Calculated properties

formula  space group  theory  result
hexagonal PdAl$_6$Si$_2$  P$\bar{6}$2m  r2SCAN meta-GGA  energy above the hull (EAH) 92 meV per atom; E$_{coh}$ 4.02 eV per atom; N(E$_F$) 0.25 per eV per atom; unenhanced Sommerfeld coefficient γ 5.31 mJ/(mol K²); mass density 3.74 g/cm³
Mn2ZnN  Cmcm  r2SCAN meta-GGA  energy above the hull (EAH) 16 meV per atom; E$_{coh}$ 3.57 eV per atom; N(E$_F$) 0.30 per eV per atom; unenhanced Sommerfeld coefficient γ 2.80 mJ/(mol K²); mass density 6.69 g/cm³
orthorhombic SrPd$_3$Ga$_5$  Cmcm  r2SCAN meta-GGA  energy above the hull (EAH) 78 meV per atom; E$_{coh}$ 3.72 eV per atom; N(E$_F$) 0.34 per eV per atom; unenhanced Sommerfeld coefficient γ 7.20 mJ/(mol K²); mass density 7.39 g/cm³
rhombohedral Ti$_7$Sn$_4$  R$\bar{3}$m  r2SCAN meta-GGA  energy above the hull (EAH) 30 meV per atom; E$_{coh}$ 4.52 eV per atom; N(E$_F$) 0.54 per eV per atom; unenhanced Sommerfeld coefficient γ 14.0 mJ/(mol K²); mass density 6.37 g/cm³; heat of formation with spin-orbit effects included -0.357 eV per atom
NiPt4Cu4  I4/mmm  r2SCAN meta-GGA  energy above the hull (EAH) 73 meV per atom; E$_{coh}$ 4.87 eV per atom; N(E$_F$) 0.71 per eV per atom; unenhanced Sommerfeld coefficient γ 15.12 mJ/(mol K²); mass density 15.24 g/cm³; heat of formation with spin-orbit effects included -0.091 eV per atom
tetragonal Sc$_5$Ga$_2$Bi  I4/mcm  r2SCAN meta-GGA  energy above the hull (EAH) 2 meV per atom; E$_{coh}$ 4.16 eV per atom; N(E$_F$) 0.85 per eV per atom; unenhanced Sommerfeld coefficient γ 15.92 mJ/(mol K²); mass density 5.41 g/cm³; heat of formation with spin-orbit effects included -0.635 eV per atom
tetragonal Zr$_2$PtGe$_2$  P4/mbm  r2SCAN meta-GGA  energy above the hull (EAH) 129 meV per atom; E$_{coh}$ 5.86 eV per atom; N(E$_F$) 0.57 per eV per atom; unenhanced Sommerfeld coefficient γ 6.65 mJ/(mol K²); mass density 9.76 g/cm³; heat of formation with spin-orbit effects included -0.886 eV per atom
cubic HfCuZn$_2$  F$\bar{4}$3m  r2SCAN meta-GGA  energy above the hull (EAH) 69 meV per atom; E$_{coh}$ 3.48 eV per atom; N(E$_F$) 0.30 per eV per atom; unenhanced Sommerfeld coefficient γ 2.88 mJ/(mol K²); mass density 10.38 g/cm³; heat of formation with spin-orbit effects included -0.175 eV per atom